Formula, Space group, System, Theory, Remark, Result
N2SSeSr5, Cm, -, DFT (PBEsol), -, electron effective mass 0.25 m_e
zincblende silicon carbide, -, Y_Si defect, r2SCAN with HSE06 band edges, further charges may be stable, transition level above valence band (0/-1) 1.14 eV; transition level below conduction band (0/-1) 1.09 eV